First-principles data

rhombohedral La-Mg-Zn compound La₂Mg₁₅Zn₂ (R3̄m) by r²SCAN -> reflectance dip wavelength 470 nm, reflectance at the local minimum of the reflection spectrum 67 %
tetragonal Sc-Ru-Al compound ScRu₅Al₄ (P4/mmm) by r²SCAN -> reflectance dip wavelength 570 nm, reflectance at the local minimum of the reflection spectrum 29 %
tetragonal lithium actinium silver germanide LiAcAgGe₂ (I4̄m2) by r²SCAN -> reflectance dip wavelength 540 nm, reflectance at the local minimum of the reflection spectrum 40 %
tetragonal Sr-Y-Au compound SrYAu (P4/nmm) by r²SCAN -> reflectance dip wavelength 480 nm, reflectance at the local minimum of the reflection spectrum 34 %
orthorhombic Y-Mg-Ir compound YMg₄Ir (Pmma) by r²SCAN -> reflectance dip wavelength 450 nm, reflectance at the local minimum of the reflection spectrum 50 %
rhombohedral As₃La₈SeTe₄ (R3̄m) by r2SCAN+rVV10 -> reflectance dip wavelength 750 nm, reflectance at the local minimum of the reflection spectrum 9 %
orthorhombic Y-Nb-Ru compound Y₅NbRu₆ (Immm) by r²SCAN -> reflectance dip wavelength 470 nm, reflectance at the local minimum of the reflection spectrum 42 %
trigonal Sc-Ir-In compound Sc₂Ir₃In (P3̄m1) by r²SCAN -> reflectance dip wavelength 410 nm, reflectance at the local minimum of the reflection spectrum 35 %
Hf2Ru3Sn (P4/mmm) by r²SCAN -> reflectance dip wavelength 570 nm, reflectance at the local minimum of the reflection spectrum 46 %
orthorhombic Mn-Co-Pt compound Mn₄Co₃Pt (Pmmm) by r²SCAN -> reflectance dip wavelength 670 nm, reflectance at the local minimum of the reflection spectrum 43 %
hexagonal Zr-Rh-Al compound Zr₂Rh₃Al (P6₃/mmc) by r²SCAN -> reflectance dip wavelength 490 nm, reflectance at the local minimum of the reflection spectrum 56 %
CrFeRu2 (P4/mmm) by r²SCAN -> reflectance dip wavelength 670 nm, reflectance at the local minimum of the reflection spectrum 64 %
hexagonal Er-Hg compound ErHg₂ (P6/mmm) by r²SCAN -> reflectance dip wavelength 430 nm, reflectance at the local minimum of the reflection spectrum 45 %
hexagonal AsAuC₂Nb₄ (P6̄m2) by r²SCAN -> reflectance dip wavelength 510 nm, reflectance at the local minimum of the reflection spectrum 47 %
CaCo2P2 (I4/mmm) by r²SCAN -> reflectance dip wavelength 400 nm, reflectance at the local minimum of the reflection spectrum 33 %
Rb4Au7Sn2 (R-3m) by r²SCAN -> reflectance dip wavelength 620 nm, reflectance at the local minimum of the reflection spectrum 33 %